DFT-r2SCAN predicts that a (100)-oriented Np(P2S6)2 surface in I41/a, No. 88 (PS termination above S) has a magnetic moment within the atomic spheres of the uppermost Np atoms of 2.95 μB.